Simulation summary

hybrid DFT (HSE06) gives orthorhombic Rb3SBr (space group No. 62) a calculated energy gap of 2.69 eV.

DFT (r2SCAN) gives a V(Sr)^{×} center in hexagonal Sr3(BO3)P (space group No. 194) (Wyckoff 4f, x = 1/3, y = 2/3, z = 0.6, strontium-rich growth) an E_f (unrelaxed) of 6.56 eV.

DFT (r2SCAN) predicts that orthorhombic MgMnPt2 (space group No. 65) has a magnetization M of 0.00 μB/atom.

r2SCAN+U gives cubic Ba2FePtO6 (space group No. 225) a Fe spin moment magnitude (with SOC) of 3.94 μ_B, a Pt spin moment magnitude (with SOC) of 0.35 μ_B, an O spin moment magnitude (with SOC) of 0.18 μ_B and a net spin moment with SOC of 5.78 μB per formula unit.

DFT-PBEsol predicts that the (101) surface of Sr2Sb2Te (space group I4/mmm) (12.5 Å film) (remark: doubtful) has a density of electronic states g(E) within roughly 0.2 eV on either side of the Fermi level of 0.116 states/eV per atom.

r2SCAN+rVV10 predicts that orthorhombic Tb2TeS2 (space group No. 71) has a mean atoms-in-molecules (AIM) charge on Tb of 1.91 e, a mean atoms-in-molecules (AIM) charge on Te of -1.21 e and a mean atoms-in-molecules (AIM) charge on S of -1.31 e.

DFT (r2SCAN) gives orthorhombic Ba2PtIrN2 (space group No. 47) a ρλ along the worst axis of 110 ×10⁻¹⁶ Ω m².

DFT (r2SCAN) gives orthorhombic CaYPd2In4 (space group No. 38) a spectral extent of optical hyperbolicity of 0.00 eV and an avg. Im ε_inter for λ from 800 to 2500 nm of 31.

DFT (r2SCAN) predicts that SrGeN2 (space group C2/c) (at 600 K) has a phonon frequency at which cumulative κ_lat reaches 50% of the total of 79 cm⁻¹ and a phonon frequency at which cumulative κ_lat reaches 90% of the total of 295 cm⁻¹.

hybrid DFT (HSE06) gives CuGaTeS (space group Cc) a calculated energy gap of 1.71 eV.

DFT (r2SCAN) predicts that tetragonal Ca2PdCu3P4 (space group No. 115) (remark: metallic, and in good metals electrons carry most of the heat) has a bulk/shear modulus ratio of 2.71, a longitudinal speed of sound of 5.49 km s⁻¹, a sound velocity vT (shear mode) of 2.73 km s⁻¹, a Debye-averaged speed of sound of 3.06 km s⁻¹, a Debye temperature TD of 361 K and a minimum lattice thermal conductivity κ_min of 0.96 W/m·K.

DFT (r2SCAN) gives Ba3PtTe2 (space group Fddd) an incompressibility of 33 GPa.

PET-OMat-S+D3(BJ) (machine-learned potential) predicts that hexagonal LuHI2 (space group No. 194) has a heat of formation of -1.42 eV per atom.

Boltzmann equation in PET-MAD, on a structure that the potential relaxed and DFT didn't predicts that tetragonal CsHgCd2AsTe2 (space group No. 131) (temperature: 300) has a phonon ⟨Γ/ω⟩ at 300 K (MLIP, BTE) of 12.20 %.

DFT (r2SCAN) gives orthorhombic MgGa3 (space group No. 25) a spectral extent of optical hyperbolicity of 0.00 eV and an avg. Im ε_inter for λ from 800 to 2500 nm of 79.

DFT (r2SCAN) predicts that Ca6Pb2N (space group Fm-3m) has a heat of formation of -0.84 eV per atom.

r2SCAN+rVV10 predicts that amorphous Ge17Se48Te35 (remark: a learned potential made the glass; this method failed its lab check; its conductivities tend to be low) has a thermal conductivity at 100 K from Allen-Feldman theory of 0.120 W/m·K, a thermal conductivity at 150 K from Allen-Feldman theory of 0.124 W/m·K, a thermal conductivity at 200 K from Allen-Feldman theory of 0.126 W/m·K, a thermal conductivity at 250 K from Allen-Feldman theory of 0.127 W/m·K, a thermal conductivity at 400 K from Allen-Feldman theory of 0.128 W/m·K and a thermal conductivity at 500 K from Allen-Feldman theory of 0.129 W/m·K.

r2SCAN+rVV10 gives a-Ti0.57Hf0.26Ta0.17O2.085 (remark: a learned potential made the glass; this method failed its lab check; its conductivities tend to be low) a thermal conductivity at 300 K from Allen-Feldman theory of 0.919 W/m·K and a 300 K thermal diffusivity of 0.356 mm²/s.

r2SCAN+rVV10 predicts that CaSn2S4 (space group Pnma) has an elastic constant C11 of 52.6 GPa, an elastic constant C12 of 31.5 GPa, an elastic constant C13 of 35.1 GPa, an elastic constant C22 of 56.1 GPa, an elastic constant C23 of 34.3 GPa and an elastic constant C33 of 82.3 GPa.

DFT (r2SCAN) predicts that the (10-10) surface of Lu2OsAl3 (space group P63/mmc) has a WF of 3.25 eV.

DFT (LDA) gives Pt4Au3Sn (space group I4/mmm) (remark: doubtful: it includes the strain energy of another functional's geometry) a heat of formation of -0.07 eV per atom.

r2SCAN and r2SCAN+rVV10 gives orthorhombic MgBeTe2 (space group No. 31) (remark: signs depend on the cell's orientation) a bare electronic contribution to r23 of -1.19 pm/V, a bare electronic contribution to r42 of -1.21 pm/V, a bare electronic contribution to r33 of 0.02 pm/V, a bare electronic contribution to r13 of 0.90 pm/V and a bare electronic contribution to r51 of 0.90 pm/V.

r2SCAN with HSE06 band edges gives a S(O) center in monoclinic Ge(SeO3)2 (space group No. 14) (Wyck. 4e, frac. coords 0.29 0.71 0.59, defect's lowest-energy growth limit) (remark: further charges may be stable) an energy of formation for net charge +4 with the electron chemical potential at the VBM of -2.43 eV, an energy of formation for net charge +3 with the electron chemical potential at the VBM of -0.48 eV, an energy of formation for net charge +2 with the electron chemical potential at the VBM of 0.58 eV, an energy of formation for net charge +1 with the electron chemical potential at the VBM of 1.75 eV and an energy of formation for net charge 0 with the electron chemical potential at the VBM of 2.93 eV.

DFT (r2SCAN) predicts that cubic YNiPdSn (space group No. 216) has an unscreened free-carrier plasma energy ħω_p of 4.12 eV, a ħω of the lowest plasmon of 13.10 eV, a −Re(ε)/Im(ε) at a wavelength of 633 nm of 0.27, a solar-weighted absorptance of an optically thick sample of 44 %, a T_lum (film thickness 10 nm) of 34 % and an avg. Im ε_inter for λ from 800 to 2500 nm of 31.

DFT-PBEsol gives the (100) surface of CoNi3Cu2 (space group Pmn21) (3.7 Å film) a surface energy σ of 2.44 J/m2.

r2SCAN+rVV10 shifted to the HSE06 gap gives triclinic C12H16Cd5Cl2N28O2 (space group No. 2) a n (λ = 589 nm, E at 29° to c) of 1.68, a refractive index n at 49° from [100] (λ = 589 nm) of 1.70 and a refractive index at 589 nm for light polarized at 11° to b of 1.94.

DFT (r2SCAN) predicts that cubic La3Ru4Ga4 (space group No. 217) has a shear modulus of 39.1 GPa, an E-modulus of 105 GPa, a Poisson's ratio σ of 0.34, a ρ_calc of 8.01 g/cm^3, a bulk modulus of 110 GPa and a universal anisotropy index (5G_V/GR + KV/KR − 6) of 0.12.

hybrid DFT (HSE06) predicts that orthorhombic Rb2TiAs2O8 (space group No. 62) has a calculated minimum direct band gap of 5.74 eV.

DFT (r2SCAN) predicts that tetragonal MoCo8 (space group No. 139) has a site-resolved magnetic moment (Mo) of -0.22 μ_B.

r2SCAN+rVV10 gives monoclinic Ca2PdSb2 (space group No. 12) an ε1 at 633 nm of 6.0 and an imaginary part of the dielectric function at 633 nm of 12.

DFT (LDA) gives a Ge(Ga) center in D03 Fe3Ga (space group No. 225) (1 of 8 replaced) a density of electronic states g(E) within roughly 0.4 eV on either side of the Fermi level of 1.083 states/eV per atom, a spin polarisation in the vicinity of the Fermi level of -3.88 %, a total magnetization of the cell of 43.41 μ_B and a maximum spin magnetic moment on a single atom of 2.358 μ_B.

DFT (r2SCAN) predicts that rhombohedral Y2TeSe (02-21) (space group No. 160) has a surface energy σ of 0.92 J/m2.